First-principles data

According to r2SCAN+rVV10, hexagonal Tl<sub>5</sub>Sn<sub>3</sub>Cl<sub>12</sub> (space group P-62m, no. 189) has a unit cell volume (Z = 1) of 604.8 Å³.
According to r²SCAN, potarite (PdHg) (space group P4/mmm) has a cell volume (2 atoms) of 34.98 Å³ and a volume per atom of 17.49 Å³.
According to r²SCAN, tetragonal Ba<sub>2</sub>Eu<sub>2</sub>Cu<sub>2</sub>Ti<sub>2</sub>O<sub>11</sub> (space group P4/mmm, no. 123) has a conventional cell volume (Z = 1) of 237.7 Å³.
At the r²SCAN level, trigonal CaMg<sub>2</sub>N<sub>2</sub> (space group P-3m1, no. 164) shows a conventional cell volume (Z = 1) of 65.35 Å³.
According to BEEF-vdW, tetragonal Ru<sub>2</sub>FePd<sub>5</sub> (space group I4/mmm, no. 139) (remark: not the ground state) has a unit-cell volume (Z = 2) of 238.2 Å³.
At the DFT-LDA level, RbMgN3O6 (space group R3) shows a cell volume (hexagonal axes, Z = 3) of 382.9 Å³.
At the GGA-PBEsol level, NbZrTa2N4 (space group Pmm2) shows a volume of the conventional unit cell of 85.88 Å³ and a number of atoms in the cell of 8.
At the HSE level, trigonal Ba<sub>5</sub>Pt<sub>2</sub>O<sub>9</sub> (space group P321, no. 150) shows a conventional cell volume of 798.2 Å³, a number of atoms in the cell of 48 and a volume per atom of 16.63 Å³.